AgCd₂GaSe₄ (No. 121), temperature: 300 | Boltzmann equation in PET-MAD, on a structure that the potential relaxed and DFT didn't | mean lattice thermal conductivity at 300 K by the Boltzmann equation in a learned potential 1.58 W/(m K) | lattice thermal conductivity in its best direction at 300 K by the Boltzmann equation in a learned potential 1.66 W/(m K) | lattice thermal conductivity in its worst direction at 300 K by the Boltzmann equation in a learned potential 1.55 W/(m K) | ratio of the best direction's lattice thermal conductivity to the worst's at 300 K by the Boltzmann equation in a learned potential 1.07 | mean lattice thermal conductivity with one isotope of each element at 300 K by the Boltzmann equation in a learned potential 1.60 W/(m K) | mean width of the phonons, as a share of their frequency, at 300 K by the Boltzmann equation in a learned potential 3.76 %
LiCa₂FeN₂ (No. 136) | r²SCAN | distance to the next valence band of its spin 0.00 eV
Nb₂Co₂SiGe (No. 115) | SCAN (remark: doubtful: it includes the strain energy of another functional's geometry) | energy of formation -0.65 eV/atom
amorphous Ba0.6Si0.4O1.02N0.25 on 4H-SiC | r2SCAN with hybrid band edges (remark: a learned potential made the glass) | hole barrier 0.525 eV
RuSbP (Pmn21), electrons | HSE06 + SOC | highest power factor over relaxation time (300 K) 7.6 ×10¹⁰ W/(m K² s) | highest power factor over relaxation time (600 K) 23 ×10¹⁰ W/(m K² s) | highest power factor over relaxation time (900 K) 45 ×10¹⁰ W/(m K² s)
Sr3WO6 (Fm-3m), on the lattice of Ba3WO6 | HSE06@PBE | calculated smallest direct gap 4.394 eV
Sc₃IrCu (No. 63) | r²SCAN | electrons per atom (filled shells, Sc 3d) 1.9 | band centre from the Fermi level (filled shells, Sc 3d) -2.03 eV | electrons per atom (filled shells, Ir 5d) 8.1 | band centre from the Fermi level (filled shells, Ir 5d) -3.11 eV | electrons per atom (filled shells, Cu 3d) 9.7 | band centre from the Fermi level (filled shells, Cu 3d) -3.35 eV
Ba₂Ta₂TeO₁₀ (No. 61) | r²SCAN | elastic constant (C11) 213 GPa | elastic constant (C12) 51.2 GPa | elastic constant (C13) 54.3 GPa | elastic constant (C22) 117 GPa | elastic constant (C23) 50.8 GPa | elastic constant (C33) 147 GPa
Rb2NaHoF6 (I4/m), Nd on Na's site | HSE06 (remark: 4f levels left out) | transition level above valence band (+2/+1) 7.32 eV | transition level below conduction band (+2/+1) 1.57 eV | transition level above valence band (+1/0) 7.99 eV | transition level below conduction band (+1/0) 0.90 eV | transition level above valence band (0/-1) 8.37 eV | transition level below conduction band (0/-1) 0.52 eV
CoTe (P63/mmc) | r²SCAN | lowest optical phonon at the zone centre (negative if imaginary) 102.7 cm⁻¹
dicopper oxide (No. 224), zinc dopant on a copper site complexed with an oxygen-site vacancy | HSE06 | binding energy (positive if they attract) (Zn_Cu(+1) + v_O(0) → Zn_Cu–v_O(+1)) 0.24 eV | binding energy (positive if they attract) (Zn_Cu(0) + v_O(0) → Zn_Cu–v_O(0)) 0.22 eV | binding energy (positive if they attract) (Zn_Cu(-1) + v_O(0) → Zn_Cu–v_O(-1)) 0.33 eV
Ca₁₁(CN₂)₂N₆ (No. 136) | r²SCAN | rms displacement along one axis at 0 K (Ca) 0.050 Å | rms displacement along one axis at 0 K (C) 0.060 Å | rms displacement along one axis at 0 K (N) 0.066 Å
PdAgSn₂ (No. 164), (101̄0) slab, 10.8 Å film | GGA-PBEsol | surface energy 0.90 J/m2
Ba₂ZnSb₂ (No. 72), oxygen dopant on an antimony site | r2SCAN+rVV10 with HSE06 band edges (remark: further charges may be stable) | zero phonon line (hole capture at charge -1) 0.49 eV | relaxation energy (hole capture at charge -1) 0.29 eV | mean phonon energy (hole capture at charge -1) 11 meV | lower bound on the Huang Rhys factor (hole capture at charge -1) 26.3 | classical barrier to nonradiative capture (hole capture at charge -1) 0.03 eV
perovskite SrIrO₃ (No. 62), (010) slab, top layer a half-occupied layer of Ir, then O | r²SCAN | outer atoms move out from slab middle (Ir) -0.26 Å
PbLuCuSe3 (Cmcm) | r²SCAN | strongest infrared line 118 cm-1 | strongest infrared line's intensity 450 km/mol | total infrared intensity 1673 km/mol | highest polar longitudinal frequency 197 cm-1
BaLiSn (No. 194) | GGA-PBEsol | resistivity times mean free path, ρλ (in the basal plane) 25.08 10⁻¹⁶ Ω m² | resistivity times mean free path, ρλ (along c) 10.90 10⁻¹⁶ Ω m² | Poisson's ratio (Hill average) 0.310 | longitudinal speed of sound in a polycrystal 2.780 km/s | transverse speed of sound in a polycrystal 1.459 km/s | elastic Debye temperature 155.0 K
Ru₂Ga₃ (No. 139) | r²SCAN | shear modulus 74.5 GPa | Young's modulus 198 GPa | Poisson ratio 0.33 | density 9.91 g/cm³ | hydrostatic bulk modulus 192 GPa | universal anisotropy index 0.11
Cu₂SiTe₃ (No. 9), magnesium dopant on a copper site, site 4a at 0 0.09 0, in the growth that favours it most | r2SCAN+rVV10 with HSE06 band edges | formation energy with Fermi level at valence band top (charge +1) 0.63 eV | formation energy with Fermi level at valence band top (charge 0) 1.47 eV
TiNbGe (No. 189) | r²SCAN | mean Bader charge (Ti) 1.15 e | mean Bader charge (Nb) 0.54 e | mean Bader charge (Ge) -1.69 e
Ba3IrO5 (Immm) | PBEsol+DMFT at 600 K | magnetic ions' share of the states at the poorer edge of the gap by DMFT, taken as 0 if there is no gap or a wide band sets it 0.00 %
NdFeSi₂ (No. 63) | r²SCAN | shear modulus 70.7 GPa | Young's modulus 173 GPa | Poisson ratio 0.22 | density 6.00 g/cm³ | hydrostatic bulk modulus 104 GPa | universal anisotropy index 0.17
Ta₂PtSe₇ (No. 12) | r2SCAN+rVV10 | barrier to sliding 3.62 meV/Å² | barrier to sliding, at the harder gap if there are two 3.62 meV/Å²
Y₄SiAs₂Se (No. 119) | r²SCAN | interband ε2 (0.5 eV) 23 | interband ε2 (0.75 eV) 19 | interband ε2 (1 eV) 12 | interband ε2 (1.25 eV) 11 | interband ε2 (1.5 eV) 10 | interband ε2 (2 eV) 9.3